{"compound": "orthorhombic Ca₃PdAs₂ (calcium palladium arsenide)", "space_group": "Pnma", "method": "DFT-r2SCAN", "energy above the ground-state hull [meV atom⁻¹]": 0.0, "E_coh [eV per atom]": 3.90, "density [g/cm^3]": 4.32}